First-principles data

Formula & Symmetry & Method & Calculated offset of the smallest direct gap above the band gap in G0W0 with SOC [eV] \\
\hline
HgBeTe2 & I-42d & G0W0@r2SCAN (with r2SCAN's spin-orbit coupling added) & 0.00 \\